Computed values

A palladium-on-aluminum substitution in melt-quenched amorphous Al2O3 (Δμ_Pd = Δμ_Al = 0 (each vs its fcc crystal), E_F − E_VBM = 0, site average) was studied in r²SCAN (remark: the same calculation in HSE06 failed its lab check; a learned potential made the glass), where its formation energy in charge state +1 equals 7.68 eV, its formation energy in charge state 0 equals 8.20 eV, its formation energy in charge state -1 equals 9.75 eV, its formation energy in charge state -2 equals 12.55 eV and its formation energy in charge state -3 equals 16.15 eV.
F on O's site in amorphous LaAlO3 (mean over sites, Fermi level at the valence band's top, against F2 molecules and O2 molecules) was studied in HSE (remark: this method failed its lab check; a learned potential made the glass), where its formation energy in charge state +1 equals -3.58 eV.
Within r²SCAN, a molybdenum-on-tin substitution in melt-quenched amorphous SnO2 (⟨E_f⟩ over sites, E_F = 0 relative to VBM, elemental references bcc molybdenum and gray tin) (remark: the same calculation in HSE06 failed its lab check; a learned potential made the glass) is found to have a formation energy in charge state +2 of -3.98 eV, a formation energy in charge state +1 of -2.45 eV and a formation energy in charge state 0 of -0.16 eV.
As on Al's site in amorphous Zr2Al2O7 (mean over sites, Fermi level at the valence band's top, against black As and fcc Al) was studied in r²SCAN (remark: the same calculation in HSE06 failed its lab check; a learned potential made the glass), where its formation energy in charge state +2 equals 2.54 eV, its formation energy in charge state +1 equals 4.70 eV, its formation energy in charge state 0 equals 5.70 eV and its formation energy in charge state -1 equals 9.44 eV.
The oxygen vacancy in melt-quenched amorphous Si2N2O (site average at E_F = E_v, μ from the O2 molecule) was studied in HSE (remark: this method failed its lab check in oxides; a learned potential made the glass), where its formation energy in charge state 0 equals 5.17 eV.
Within r²SCAN, a molybdenum-on-hafnium substitution in melt-quenched amorphous Hf2Si2N2O5 (site-averaged value, E_F = E_v, elemental references Mo (A2, bcc) and Hf (A3, hcp)) (remark: the same calculation in HSE06 failed its lab check in oxides; a learned potential made the glass) is found to have a formation energy in charge state +2 of 3.63 eV, a formation energy in charge state +1 of 4.27 eV, a formation energy in charge state 0 of 5.60 eV and a formation energy in charge state -1 of 7.84 eV.
Within r²SCAN, C on O's site in amorphous La2Hf2O7 (mean over sites, Fermi level at the valence band's top, against graphite and O2 molecules) (remark: the same calculation in HSE06 failed its lab check; a learned potential made the glass) is found to have a formation energy in charge state +2 of 3.68 eV, a formation energy in charge state +1 of 5.80 eV, a formation energy in charge state 0 of 8.40 eV, a formation energy in charge state -1 of 11.09 eV and a formation energy in charge state -2 of 13.73 eV.
Within HSE, the nitrogen interstitial in melt-quenched amorphous HfO2 (site average at E_F = E_v, μ from the N2 molecule) (remark: this method failed its lab check; a learned potential made the glass) is found to have a formation energy in charge state +1 of 1.15 eV, a formation energy in charge state 0 of 3.67 eV, a formation energy in charge state -1 of 6.14 eV, a formation energy in charge state -2 of 9.62 eV and a formation energy in charge state -3 of 12.22 eV.